Computed values

Zn$_2$YAl (space group Fm-3m, #225) by HSE06 => conventional cell volume (16 atoms) 294.9 Å³
NiCuCoAl (space group Pmmm, #47) by r²SCAN => conventional cell volume (4 atoms) 45.15 Å³